r2SCAN meta-GGA gives ScSbSe [P4/nmm] (+4.5% uniaxial strain along [001]) a mean lateral strain ε_lat of -0.482 %.